First-principles data

Task: estimate the G0W0 from HSE06 result for BaSnGe [P3m1] (start: HSE06).
Answer: smallest direct quasiparticle gap from G0W0 on top of HSE06 0.28 eV and excess of the smallest direct quasiparticle bandgap over the fundamental one in one-shot GW from HSE06 0.08 eV

Task: estimate the r2SCAN+rVV10 result for HfBi2 [I4/mcm].
Answer: size of the Bi NMR quadrupolar coupling CQ 448 MHz and highest Bi NQR frequency 71.1 MHz

Q: What does HSE06 + spin-orbit coupling give for electrons in NbP [I41md]?
A: The thermoelectric power at 900 K and a carrier density of 1e+18 cm⁻³ is -9 μV K⁻¹, the thermoelectric power at 900 K and a carrier density of 1e+19 cm⁻³ is -11 μV K⁻¹, the thermoelectric power at 900 K and a carrier density of 1e+20 cm⁻³ is -34 μV K⁻¹ and the thermoelectric power at 900 K and a carrier density of 1e+21 cm⁻³ is -95 μV K⁻¹.

Task: estimate the HSE06 result for Li2AgAsSeS3 [Cm] (under biaxial strain of -1.2% in the (100) plane).
Answer: unit-cell parameter a 8.154 Å, lattice constant b 7.985 Å, c lattice constant 6.557 Å, mass density 3.608 g/cm³, mean nearest-neighbour distance 2.295 Å and shortest center-to-vertex distance in the Ag coordination polyhedron 2.587 Å

Task: estimate the r2SCAN result for RhPtAl [Pnma].
Answer: avg. Bader vol. (Rh) 16.8 Å^3, avg. Bader vol. (Pt) 20.6 Å^3 and avg. Bader vol. (Al) 4.7 Å^3

Q: What does r2SCAN give for BiGaO3 [R-3]?
A: The r²SCAN bandgap excluding SOC is 3.43 eV.

Q: What does HSE06 + spin-orbit coupling give for valence-band holes in CdP2 [I4122]?
A: The thermoelectric power at 300 K and a carrier density of 1e+18 cm⁻³ is 484 μV K⁻¹, the thermoelectric power at 300 K and a carrier density of 1e+19 cm⁻³ is 289 μV K⁻¹, the thermoelectric power at 300 K and a carrier density of 1e+20 cm⁻³ is 120 μV K⁻¹ and the thermoelectric power at 300 K and a carrier density of 1e+21 cm⁻³ is 28 μV K⁻¹.

Q: What does r2SCAN give for Y8C2BiAs3 [Amm2] (lattice fixed to that of Y8C2BiSb3)?
A: The mean nearest-neighbour distance is 2.657 Å and the ⟨dNN⟩ (As site, 9-fold coordination) is 3.296 Å.

Task: estimate the r2SCAN result for the (0001) surface of LiVS2 [P-3m1] (ending in half a plane of Li over S).
Answer: specific surface energy 0.7 J m-2

Task: estimate the r2SCAN+rVV10 result for C36H36Fe2O2S2Sn [P1].
Answer: sulfur 3p occupation number per atom 2.7 and sulfur 3p band centre (filled states only, valence band top at zero) -5.70 eV

Q: What does HSE06 give for N-site C (C_N) in Sr3WN4 [Pmn21] (site multiplicity 4, Wyckoff letter b, coordinates 0.2, 0.69, 0.55) (remark: further charges may be stable)?
A: The triple donor level (3+/2+) above Ev is 0.66 eV, the triple donor level (3+/2+) below Ec is 2.47 eV, the transition level (2+/0) above Ev is 0.76 eV, the transition level (2+/0) below Ec is 2.37 eV, the acceptor level (0/-) above Ev is 1.55 eV and the acceptor level (0/-) below Ec is 1.58 eV.

Q: What does r2SCAN give for La4GeTe3 [Cmmm]?
A: The mass density is 6.23 g/cm³, the energy relative to competing phases is 1 meV/atom and the total density of states (TDOS) at EF is 0.42 per eV per atom.

Q: What does r2SCAN give for HoOF [R-3m] (at 600 K)?
A: The frequency at which the normalised accumulated lattice thermal conductivity for 100 nm crystallites reaches 50% is 85 cm⁻¹ and the frequency at which the normalised accumulated lattice thermal conductivity for 100 nm crystallites reaches 90% is 274 cm⁻¹.

Q: What does PET-OMat-S (machine-learned potential) give for half-Heusler MgPtSb (+1% biaxial strain in (110), no Poisson relaxation) (remark: without LO-TO splitting)?
A: The ω_max(Γ) is 218 cm⁻¹.

Task: estimate the r2SCAN result for YNi5Al7 [Imm2].
Answer: yttrium 4d occupation number per atom 2.5, occupied Y 4d band centre relative to EF -2.61 eV, nickel 3d occupation number per atom 8.9, occupied Ni 3d band centre relative to EF -2.15 eV, aluminum 3p occupation number per atom 2.3 and occupied Al 3p band centre relative to EF -3.83 eV

Task: estimate the r2SCAN result for HoCrO4F [C2/m].
Answer: NN Cr–O separation 1.61 Å and NN Ho–F separation 2.16 Å